At the r2SCAN+DMFT at 600 K with a fixed double counting, paramagnetic, with an assumed rate for phonons level, AlCoNi6 (P4/mmm) shows an electrical resistivity at 600 K from dynamical mean-field theory of 54.9 micro-ohm cm.